First-principles data

At the HSE06 level, Y2TiMoCSi2 [#1] shows a magnetic moment of 0.36 μB per formula unit.
According to r²SCAN+rVV10, C9H11CuNO3 [#2] has a M_tot per f.u. of 0.00 μ_B.
At the r²SCAN+rVV10 level, Al2BiSb [I-42d] shows a net magnetic moment of 0.00 μB per formula unit.
According to r²SCAN+U, NaV3(PO4)3 [Ima2] has a magnetic moment of 0.00 μB/formula unit.
At the r²SCAN+U level, SrMn(PO4)2 [#147] shows a total moment μ_tot of 3.0 μB per formula unit.
At the PBEsol level, RuCoSi [#129] shows a total magnetic moment of 0.48 μB/formula unit.
According to HSE06, Li9SbAs2 [#166] has a magnetic moment of 0.00 μB/formula unit.
According to PBE, Ba2Lu3F13 [C2/m] has a net magnetic moment of 0.00 μB per formula unit.
At the PBEsol level, MnCu4Zn5 [P4/mmm] (remark: other calculations of this phase find no net moment) shows a total spin moment per formula unit of 2.66 μB.
According to r2SCAN, Bi2HgF8 [#12] has a total spin moment of 0.00 μB per formula unit.
According to r²SCAN+U, NiMnTi2O6 [#146] has a net magnetic moment of 3.0 μB per formula unit.
According to PBE, CrMoN2 [#166] (remark: not the ground state) has a net magnetic moment of 2.79 μB per formula unit.
At the r²SCAN0 level, Rb3ReO5 [#19] shows a magnetic moment per formula unit of 0.00 μB.
According to r²SCAN+rVV10, Zn2NI [#61] has a total magnetic moment of 0.00 μB per formula unit.
According to r2SCAN, LuO(OH) [P21/m] has a net moment of 0.00 μB/formula unit.
According to PBE, ZnCo3C [Pm-3m] (remark: other calculations of this phase find no net moment) has a total magnetic moment of 1.08 μB per formula unit.
According to r2SCAN, Ti4Sb [#74] has a magnetic moment of 1.07 μB/formula unit.
At the r2SCAN level, MgMnSn [#129] shows a magnetic moment per formula unit of 0.00 μB.
According to HSE06, ScPdCoGa [F-43m] (remark: not the ground state) has a magnetic moment of 1.25 μB per formula unit.
According to AM05, Ti2Fe2Ir2SnAl [P-4m2] (remark: another spin order may be lower) has a total moment μ_tot of 1.01 μB per formula unit.
At the HSE06 level, silver metasilicate [#19] shows a magnetic moment of 0.00 μB/formula unit.
According to HSE06, Ba2NiWO6 [Fm-3m] (remark: in its own antiferromagnetic order) has a total magnetic moment of 0.00 μB/formula unit.
At the r2SCAN level, Ni4Rh3 [I4/mmm] shows a net moment per formula unit of 5.99 μB.
According to r²SCAN+rVV10, Nb3SBr6Cl [#8] has a total spin moment of 0.00 μB/formula unit.